DFT results

tetragonal Ti₅TaCo₄ (P4/mmm) by PBEsol+DMFT → Sommerfeld coefficient 44.91 mJ/(mol K²)
Sc4Ni3C5 (C2/m) by r2SCAN → E above hull 100 meV/atom, E_coh per atom 6.08 eV atom⁻¹, density of states at the Fermi energy 0.37 per eV per atom, bare linear specific-heat coefficient γb 10.3 mJ/(mol K²), mass per unit volume 4.59 g/cc
tetragonal La₂Ir₃NiAs₄ (P-4m2) by PBEsol+DMFT → Sommerfeld coefficient 18.81 mJ/(mol K²)
Pd7Se4 (P21212) by r2SCAN → E above hull 0.0 meV/atom, E_coh per atom 3.83 eV atom⁻¹, density of states at the Fermi energy 0.44 per eV per atom, bare linear specific-heat coefficient γb 11.4 mJ/(mol K²), mass per unit volume 9.12 g/cc; vs measured: density 9.39 g/cm³ (annealed at 405 C)
rhombohedral Na₄TlCe₃S₈ (R-3m) by r2SCAN → E above hull 37 meV/atom, E_coh per atom 4.36 eV atom⁻¹, density of states at the Fermi energy 0.98 per eV per atom, bare linear specific-heat coefficient γb 36.8 mJ/(mol K²), mass per unit volume 4.15 g/cc, formation energy with SOC -1.733 eV atom⁻¹
tetragonal ErRu₂Sn (I4/mmm) by PBEsol+DMFT → Sommerfeld coefficient 11.356 mJ/(mol K²)
tetragonal Hf₂CrIr (P4/mmm) by PBEsol+DMFT → Sommerfeld coefficient 11.812 mJ/(mol K²)
orthorhombic lanthanum manganite (LaMnO3) (Pnma) by r2SCAN+U → E above hull 0.0 meV/atom, density of states at the Fermi energy 0.09 per eV per atom, bare linear specific-heat coefficient γb 1.10 mJ/(mol K²), mass per unit volume 6.62 g/cc; vs measured: density 6.84 g/cm³
tetragonal Sc₂CrZnC (P4/mmm) by r2SCAN → E above hull 66 meV/atom, E_coh per atom 4.53 eV atom⁻¹, density of states at the Fermi energy 0.41 per eV per atom, bare linear specific-heat coefficient γb 4.85 mJ/(mol K²), mass per unit volume 4.53 g/cc
TiNi3Zn2 (P-3m1) by r2SCAN → E above hull 16 meV/atom, E_coh per atom 3.94 eV atom⁻¹, density of states at the Fermi energy 0.53 per eV per atom, bare linear specific-heat coefficient γb 7.56 mJ/(mol K²), mass per unit volume 8.14 g/cc
monoclinic Y₃Au₂Sn₄ (C2/m) by r2SCAN → E above hull 170 meV/atom, E_coh per atom 4.27 eV atom⁻¹, density of states at the Fermi energy 0.42 per eV per atom, bare linear specific-heat coefficient γb 8.82 mJ/(mol K²), mass per unit volume 8.24 g/cc, formation energy with SOC -0.698 eV atom⁻¹
trigonal PdZrF₆ (P-31c) by r2SCAN → vibrational entropy at 50 K 21.6 J/(mol K), vibrational entropy at 100 K 67.2 J/(mol K), vibrational entropy at 200 K 150.4 J/(mol K), vibrational entropy at 298 K 214.4 J/(mol K), vibrational entropy at 600 K 341.6 J/(mol K), vibrational entropy at 1000 K 440.8 J/(mol K)
hexagonal LaHICl (P6₃mc) by r2SCAN+rVV10 → constant-volume heat capacity at 50 K 32.0 J/(mol K), constant-volume heat capacity at 100 K 56.8 J/(mol K), constant-volume heat capacity at 200 K 71.2 J/(mol K), constant-volume heat capacity at 298 K 78.4 J/(mol K), constant-volume heat capacity at 600 K 91.2 J/(mol K), constant-volume heat capacity at 1000 K 96.0 J/(mol K)
Rb3LiBr4 (R-3c), temperature: 300 by PET-MAD, anharmonic (SCPH), at 300 K, on a structure that the potential relaxed and DFT didn't → MLIP-based SCPH volume V at T = 300 K 38.69 A^3/atom, S_vib (300 K, SCPH, MLIP) 401.6 J/(mol K)
orthorhombic CaMgAg (Cmcm) by r2SCAN → E above hull 14 meV/atom, E_coh per atom 2.47 eV atom⁻¹, density of states at the Fermi energy 0.51 per eV per atom, bare linear specific-heat coefficient γb 3.63 mJ/(mol K²), mass per unit volume 3.82 g/cc
rhombohedral RhPt₂Al₄ (R-3m) by PBEsol+DMFT → Sommerfeld coefficient 2.289 mJ/(mol K²)
V3Fe (Pm-3n) by r2SCAN → constant-volume heat capacity at 50 K 10.4 J/(mol K), constant-volume heat capacity at 100 K 45.2 J/(mol K), constant-volume heat capacity at 200 K 79.6 J/(mol K), constant-volume heat capacity at 298 K 90.0 J/(mol K), constant-volume heat capacity at 600 K 97.2 J/(mol K), constant-volume heat capacity at 1000 K 98.8 J/(mol K)
hexagonal TbAgSn (P6₃mc) by r2SCAN (remark: 4f levels left out) → E above hull 0.0 meV/atom, density of states at the Fermi energy 0.12 per eV per atom, bare linear specific-heat coefficient γb 0.87 mJ/(mol K²), mass per unit volume 8.96 g/cc, formation energy with SOC -0.677 eV atom⁻¹
monoclinic Cu₂ScF₈ (C2/m) by r2SCAN → E above hull 44 meV/atom, E_coh per atom 4.32 eV atom⁻¹, density of states at the Fermi energy 0.09 per eV per atom, bare linear specific-heat coefficient γb 2.3 mJ/(mol K²), mass per unit volume 4.13 g/cc
Ni3In2Se2 (R-3m), +1% biaxial strain in the (0001) plane by PBEsol+DMFT → Sommerfeld coefficient 10.150 mJ/(mol K²)
cubic ZrTi₃N₄ (Pm-3m) by r2SCAN → constant-volume heat capacity at 50 K 12.0 J/(mol K), constant-volume heat capacity at 100 K 53.6 J/(mol K), constant-volume heat capacity at 200 K 118.4 J/(mol K), constant-volume heat capacity at 298 K 152.8 J/(mol K), constant-volume heat capacity at 600 K 185.6 J/(mol K), constant-volume heat capacity at 1000 K 194.4 J/(mol K)
hexagonal Y₃N₂S (P6₃/mmc) by r2SCAN → E above hull 8 meV/atom, E_coh per atom 6.20 eV atom⁻¹, density of states at the Fermi energy 0.19 per eV per atom, bare linear specific-heat coefficient γb 2.64 mJ/(mol K²), mass per unit volume 5.40 g/cc
orthorhombic MnPd₄Zn₃ (Pmmm) by r2SCAN → E above hull 15 meV/atom, E_coh per atom 3.57 eV atom⁻¹, density of states at the Fermi energy 0.23 per eV per atom, bare linear specific-heat coefficient γb 4.32 mJ/(mol K²), mass per unit volume 9.90 g/cc
ZrO₂–La₂O₃ glass (82.4 mol% ZrO₂, 17.6 mol% La₂O₃) by r2SCAN+rVV10 (remark: a learned potential made the glass) → phonon contribution to the entropy at 300 K 2.53 k_B per atom, E_ZPE 62.6 meV/atom